According to r²SCAN+rVV10, SrEuI4 in P2/m, #10 has a m_h* (∥ layers) of 28 mₑ, an effective hole mass for density of states calculations of 20 mₑ, an effective density of states in the valence band at 300 K of 2.3e+21 cm^-3, an energy separation to the next valence band of the same spin of 0.00 eV and a splitting between the highest spin-up and highest spin-down valence states of 2.54 eV.
At the r²SCAN+rVV10 level, GaUI4 in C2/m, #12 shows a m_h* (∥ layers) of 4.8 mₑ, an effective hole mass for density of states calculations of 7.2 mₑ, an effective density of states in the valence band at 300 K of 4.8e+20 cm^-3, an energy separation to the next valence band of the same spin of 0.00 eV and a splitting between the highest spin-up and highest spin-down valence states of 0.91 eV.
According to r²SCAN+rVV10, EuGeBr4 in C2, #5 has a m_h* (∥ layers) of 17 mₑ, an effective hole mass for density of states calculations of 15 mₑ, an effective density of states in the valence band at 300 K of 1.5e+21 cm^-3, an energy separation to the next valence band of the same spin of 0.00 eV and a splitting between the highest spin-up and highest spin-down valence states of 2.62 eV.
According to r²SCAN+U+rVV10, C6H24Ba2N2NiO24 in P-1, #2 has a m_h* (∥ layers) of 10 mₑ, an effective hole mass for density of states calculations of 6.2 mₑ, an effective density of states in the valence band at 300 K of 3.9e+20 cm^-3, an energy separation to the next valence band of the same spin of 0.30 eV and a splitting between the highest spin-up and highest spin-down valence states of 0.56 eV.